Calculations on CaPdGaSn [R3m, No. 160] with DFT-r2SCAN yield a real permittivity ε′ at 633 nm of -6.2 and a dielectric loss factor ε″ at 633 nm wavelength of 14.

Calculations on CaY2Sc [R3m, No. 160] with DFT-r2SCAN yield a real permittivity ε′ at 633 nm of -5.1 and a dielectric loss factor ε″ at 633 nm wavelength of 17.

With DFT-r2SCAN, we obtain for MgNi2Ge2 [I4/mmm, No. 139] a real permittivity ε′ at 633 nm of -8.4 and a dielectric loss factor ε″ at 633 nm wavelength of 13.

Calculations on Y2In3 [Cmce, No. 64] with DFT-r2SCAN yield a real permittivity ε′ at 633 nm of 1.2 and a dielectric loss factor ε″ at 633 nm wavelength of 16.

Calculations on Ti2TaMo2 [R-3m] with DFT-r2SCAN yield a real permittivity ε′ at 633 nm of 0.42 and a dielectric loss factor ε″ at 633 nm wavelength of 22.

Calculations on Sc3IrGa3Sn2 [P-62m, No. 189] with DFT-r2SCAN yield a real permittivity ε′ at 633 nm of 12 and a dielectric loss factor ε″ at 633 nm wavelength of 23.

With DFT-r2SCAN, we obtain for YZr5Al3 [P6_3/mcm, No. 193] a real permittivity ε′ at 633 nm of 4.7 and a dielectric loss factor ε″ at 633 nm wavelength of 19.

With DFT-r2SCAN, we obtain for Y2RuSi [P21/m] a real permittivity ε′ at 633 nm of -3.9 and a dielectric loss factor ε″ at 633 nm wavelength of 16.

Calculations on ZrRh2Ir [P4/mmm] with DFT-r2SCAN yield a real permittivity ε′ at 633 nm of -5.6 and a dielectric loss factor ε″ at 633 nm wavelength of 25.

Calculations on TaFeRuGe [F-43m, No. 216] with DFT-r2SCAN yield a real permittivity ε′ at 633 nm of 17 and a dielectric loss factor ε″ at 633 nm wavelength of 19.

With DFT-r2SCAN, we obtain for Sr3Cu4Sb4 [Immm, No. 71] a real permittivity ε′ at 633 nm of 18 and a dielectric loss factor ε″ at 633 nm wavelength of 14.

With DFT-r2SCAN, we obtain for Y2Rh12P7 [P-3, No. 147] a real permittivity ε′ at 633 nm of 6.1 and a dielectric loss factor ε″ at 633 nm wavelength of 21.

Calculations on Y2IrGa3 [Cm, No. 8] with DFT-r2SCAN yield a real permittivity ε′ at 633 nm of -0.17 and a dielectric loss factor ε″ at 633 nm wavelength of 18.

Calculations on Sr3In3Al2 [C2/m] with DFT-r2SCAN yield a real permittivity ε′ at 633 nm of -3.7 and a dielectric loss factor ε″ at 633 nm wavelength of 18.

Calculations on ThSb2 [P4/nmm, No. 129] with r2SCAN+rVV10 yield a real permittivity ε′ at 633 nm of 8.9 and a dielectric loss factor ε″ at 633 nm wavelength of 12.

With DFT-r2SCAN, we obtain for ScMg5 [C2/m, No. 12] a real permittivity ε′ at 633 nm of -17 and a dielectric loss factor ε″ at 633 nm wavelength of 22.

With DFT-r2SCAN, we obtain for Y4Pt2Ga5 [P2/m] a real permittivity ε′ at 633 nm of -6.1 and a dielectric loss factor ε″ at 633 nm wavelength of 16.

Calculations on ZrIrSi [Pnma] with DFT-r2SCAN yield a real permittivity ε′ at 633 nm of 8.1 and a dielectric loss factor ε″ at 633 nm wavelength of 22.

Calculations on MgPdIn4 [I4/mcm, No. 140] with DFT-r2SCAN yield a real permittivity ε′ at 633 nm of -15 and a dielectric loss factor ε″ at 633 nm wavelength of 29.

With DFT-r2SCAN, we obtain for Y5Ru2Sb [I4/mcm, No. 140] a real permittivity ε′ at 633 nm of 0.24 and a dielectric loss factor ε″ at 633 nm wavelength of 20.

With DFT-r2SCAN, we obtain for HfTiCSe [R3m, No. 160] a real permittivity ε′ at 633 nm of 4.5 and a dielectric loss factor ε″ at 633 nm wavelength of 13.

With DFT-r2SCAN, we obtain for FeRhPt2 [P4/mmm, No. 123] a real permittivity ε′ at 633 nm of -10 and a dielectric loss factor ε″ at 633 nm wavelength of 38.

With DFT-r2SCAN, we obtain for YPdPtIn [P-6m2, No. 187] a real permittivity ε′ at 633 nm of -4.0 and a dielectric loss factor ε″ at 633 nm wavelength of 9.2.

Calculations on CaNiIrGa2 [I-4m2, No. 119] with DFT-r2SCAN yield a real permittivity ε′ at 633 nm of -3.9 and a dielectric loss factor ε″ at 633 nm wavelength of 21.

With DFT-r2SCAN, we obtain for Sc4GaSiC2 [P-6m2] a real permittivity ε′ at 633 nm of -2.4 and a dielectric loss factor ε″ at 633 nm wavelength of 15.

With DFT-r2SCAN, we obtain for Y2Pt4AuGe3 [P-4m2, No. 115] a real permittivity ε′ at 633 nm of -3.4 and a dielectric loss factor ε″ at 633 nm wavelength of 10.

Calculations on CaRh2P2 [P-3m1] with DFT-r2SCAN yield a real permittivity ε′ at 633 nm of 3.0 and a dielectric loss factor ε″ at 633 nm wavelength of 13.

Calculations on Hf6NbIr5 [Cmmm, No. 65] with DFT-r2SCAN yield a real permittivity ε′ at 633 nm of 2.0 and a dielectric loss factor ε″ at 633 nm wavelength of 23.

With r2SCAN+rVV10, we obtain for La6CSe5 [C2/m, No. 12] a real permittivity ε′ at 633 nm of 2.2 and a dielectric loss factor ε″ at 633 nm wavelength of 3.2.

Calculations on CuSe2 [Pa-3] with DFT-r2SCAN yield a real permittivity ε′ at 633 nm of 7.0 and a dielectric loss factor ε″ at 633 nm wavelength of 3.9.

With DFT-r2SCAN, we obtain for YNi2Si2 [P4/nmm, No. 129] a real permittivity ε′ at 633 nm of -1.9 and a dielectric loss factor ε″ at 633 nm wavelength of 12.

With DFT-r2SCAN, we obtain for In5Ga2 [P-1] a real permittivity ε′ at 633 nm of -36 and a dielectric loss factor ε″ at 633 nm wavelength of 22.